First-principles data

According to a learned potential, harmonic, at constant volume, without any electrons' part, on a structure that the potential relaxed and DFT didn't, InZnHgAgSeS3 (#1) has a harmonic heat capacity at 298 K by a learned potential of 184.8 J/(mol K).

At the PET-MAD, harmonic, at constant volume, on a structure that the potential relaxed and DFT didn't level, Ga3S4 (#58) shows a harmonic heat capacity at 298 K by a learned potential of 156.1 J/(mol K).

According to PET-MAD, harmonic, at constant volume, on a structure that the potential relaxed and DFT didn't, IrO5As (#19) has a harmonic heat capacity at 298 K by a learned potential of 126.0 J/(mol K).

According to PET-MAD, harmonic, at constant volume, on a structure that the potential relaxed and DFT didn't, Al3NiSiN5 (#111) has a harmonic heat capacity at 298 K by a learned potential of 150 J/(mol K).

According to a learned potential, harmonic, at constant volume, on a structure that the potential relaxed and DFT didn't, Hf2CN4 (#164) has a harmonic heat capacity at 298 K by a learned potential of 118.3 J/(mol K).

According to a learned potential, harmonic, at constant volume, without any electrons' part, on a structure that the potential relaxed and DFT didn't, Hf2C (#164) has a harmonic heat capacity at 298 K by a learned potential of 61.8 J/(mol K).

At the PET-OMat, harmonic, at constant volume, on a structure that the potential relaxed and DFT didn't level, Co3CuO4 (#131) shows a harmonic heat capacity at 298 K by a learned potential of 164.8 J/(mol K).

At the a learned potential, harmonic, at constant volume, on a structure that the potential relaxed and DFT didn't level, Ta4FeO11 (#20) (element: Fe) shows a harmonic heat capacity at 298 K by a learned potential of 298 J/(mol K).

At the PET-MAD, harmonic, at constant volume, on a structure that the potential relaxed and DFT didn't level, Ga2PdO5 (#12) shows a harmonic heat capacity at 298 K by a learned potential of 146.4 J/(mol K).

At the PET-MAD, harmonic, at constant volume, on a structure that the potential relaxed and DFT didn't level, Y3S5 (#4) shows a harmonic heat capacity at 298 K by a learned potential of 183.2 J/(mol K).

At the a learned potential, harmonic, at constant volume, without any electrons' part, on a structure that the potential relaxed and DFT didn't level, La3AlO6 (Cmc21) shows a harmonic heat capacity at 298 K by a learned potential of 198 J/(mol K).

According to PET-MAD, harmonic, at constant volume, on a structure that the potential relaxed and DFT didn't, SrRu2O4 (I41/amd) has a harmonic heat capacity at 298 K by a learned potential of 139.3 J/(mol K).